| crystal | space group | case | method | remark | defect formation energy at mid-gap [eV] |
|---|---|---|---|---|---|
| AgMg2InS4 | I-42m | indium vacancy, Δμ at the growth limit of lowest defect ΔHf | r²SCAN with HSE06 band edges | further charges may be stable | 3.03 |
| C20H4F10O6 | P2_1/c | sulfur substitutional on fluorine, Wyckoff 4e, fractional coordinates (0.46, 0.09, 0.85), defect formation energy minimized over allowed chemical potentials | r²SCAN+rVV10 with HSE06 band edges | - | 0.76 |
| Cd3BeSe4 | P-43m | aluminum substitutional on beryllium, Δμ at the growth limit of lowest defect ΔHf | r²SCAN+rVV10 with HSE06 band edges | - | -0.66 |
| AgCoO2 | P6_3/mmc | interstitial lithium atom, Δμ at the growth limit of lowest defect ΔHf | r²SCAN with HSE06 band edges | further charges may be stable | 2.28 |